DFT results

YFe2Al (space group Pmma) by r²SCAN+DMFT at 600 K with a fixed double counting, paramagnetic => DMFT-calculated electronic gap of the paramagnet 0.0 eV, maximum root-mean-square z component of the instantaneous local moment in DMFT 2.22 Bohr magnetons, local magnetic moment at long times in dynamical mean-field theory 1.58 Bohr magnetons
TiFeAs (space group No. 189), u: 5.9, double counting: fixed, bands: pbesol, kelvin: 600 by PBEsol+DMFT at 600 K with U = 5.9 eV and a fixed double counting, paramagnetic => DMFT-calculated electronic gap of the paramagnet 0.0 eV, DMFT mass enhancement 2.68, Sommerfeld parameter γ per f.u. in dynamical mean-field theory (DMFT) 42.4 mJ/(mol K²), maximum persistent local moment μ_loc (one Cartesian component, paramagnetic DMFT) 1.12 Bohr magnetons, maximum root-mean-square z component of the instantaneous local moment in DMFT 1.97 Bohr magnetons
ZrV3C (space group Pnma) by r²SCAN+DMFT at 600 K with a fixed double counting, paramagnetic => DMFT-calculated electronic gap of the paramagnet 0.0 eV, DMFT mass enhancement 1.18, maximum root-mean-square z component of the instantaneous local moment in DMFT 1.81 Bohr magnetons, maximum persistent local moment μ_loc (one Cartesian component, paramagnetic DMFT) 0.18 Bohr magnetons
Y₇Co₅Ni₁₂ (space group No. 164), double counting: fixed, bands: pbesol, kelvin: 600 by PBEsol+DMFT at 600 K with a fixed double counting, paramagnetic => DMFT-calculated electronic gap of the paramagnet 0.0 eV, DMFT mass enhancement 1.76, Sommerfeld parameter γ per f.u. in dynamical mean-field theory (DMFT) 148.4 mJ/(mol K²), maximum persistent local moment μ_loc (one Cartesian component, paramagnetic DMFT) 0.90 Bohr magnetons, maximum root-mean-square z component of the instantaneous local moment in DMFT 1.59 Bohr magnetons
HfNi₃ (space group No. 221) by PBEsol+DMFT at 600 K with a fixed double counting, paramagnetic => DMFT-calculated electronic gap of the paramagnet 0.0 eV, DMFT mass enhancement 1.13, Sommerfeld parameter γ per f.u. in dynamical mean-field theory (DMFT) 4.6 mJ/(mol K²), maximum root-mean-square z component of the instantaneous local moment in DMFT 1.01 Bohr magnetons, maximum persistent local moment μ_loc (one Cartesian component, paramagnetic DMFT) 0.00 Bohr magnetons
La3Mn2N6 (space group I4/mmm), double counting: following, bands: pbesol, kelvin: 600 by PBEsol+DMFT at 600 K, paramagnetic => DMFT-calculated electronic gap of the paramagnet 0.0 eV, maximum persistent local moment μ_loc (one Cartesian component, paramagnetic DMFT) 2.16 Bohr magnetons, maximum root-mean-square z component of the instantaneous local moment in DMFT 2.68 Bohr magnetons
Li₅IrZn₂ (space group No. 166), double counting: fixed, bands: pbesol, kelvin: 600 by PBEsol+DMFT at 600 K with a fixed double counting, paramagnetic => DMFT-calculated electronic gap of the paramagnet 0.0 eV, DMFT mass enhancement 1.00, Sommerfeld parameter γ per f.u. in dynamical mean-field theory (DMFT) 7.6 mJ/(mol K²), maximum persistent local moment μ_loc (one Cartesian component, paramagnetic DMFT) 0.00 Bohr magnetons, maximum root-mean-square z component of the instantaneous local moment in DMFT 1.05 Bohr magnetons
Ti₄Mn₄Al (space group No. 148), double counting: fixed, bands: r2scan, kelvin: 600 by r²SCAN+DMFT at 600 K with a fixed double counting, paramagnetic => DMFT-calculated electronic gap of the paramagnet 0.0 eV, DMFT mass enhancement 1.39, maximum persistent local moment μ_loc (one Cartesian component, paramagnetic DMFT) 0.52 Bohr magnetons, maximum root-mean-square z component of the instantaneous local moment in DMFT 1.89 Bohr magnetons
YFeSi (space group No. 129) by PBEsol+DMFT at 600 K with a fixed double counting, paramagnetic => DMFT-calculated electronic gap of the paramagnet 0.0 eV, DMFT mass enhancement 2.65, Sommerfeld parameter γ per f.u. in dynamical mean-field theory (DMFT) 30.2 mJ/(mol K²), maximum root-mean-square z component of the instantaneous local moment in DMFT 2.17 Bohr magnetons, maximum persistent local moment μ_loc (one Cartesian component, paramagnetic DMFT) 1.41 Bohr magnetons
Y₂FeCo₂ (space group No. 71) by r²SCAN+DMFT at 600 K with a fixed double counting, paramagnetic => DMFT-calculated electronic gap of the paramagnet 0.0 eV, maximum root-mean-square z component of the instantaneous local moment in DMFT 2.35 Bohr magnetons, maximum persistent local moment μ_loc (one Cartesian component, paramagnetic DMFT) 1.85 Bohr magnetons
LaFe₄Al₈ (space group No. 1), j: 0.79, double counting: fixed, kelvin: 600 by PBEsol+DMFT at 600 K with J = 0.79 eV and a fixed double counting, paramagnetic => DMFT-calculated electronic gap of the paramagnet 0.0 eV, maximum persistent local moment μ_loc (one Cartesian component, paramagnetic DMFT) 1.90 Bohr magnetons, maximum root-mean-square z component of the instantaneous local moment in DMFT 2.40 Bohr magnetons
CrTiN (space group P4/nmm), double counting: following, bands: r2scan, kelvin: 600 by r²SCAN+DMFT at 600 K, paramagnetic => DMFT-calculated electronic gap of the paramagnet 0.0 eV, DMFT mass enhancement 1.30, Sommerfeld parameter γ per f.u. in dynamical mean-field theory (DMFT) 5.0 mJ/(mol K²), maximum persistent local moment μ_loc (one Cartesian component, paramagnetic DMFT) 0.30 Bohr magnetons, maximum root-mean-square z component of the instantaneous local moment in DMFT 1.93 Bohr magnetons